r2SCAN+rVV10 run on vertical PtSeTe/PtSTe heterostructure of monolayers finished: E_b = 14.13 meV/Å², interface spacing = 3.852 Å, interface dipole = 0.017 eV
HSE06 run on Mg3Sc4Al (P4/mmm) (remark: without LO-TO splitting) finished: highest Γ-point phonon frequency = 277 cm⁻¹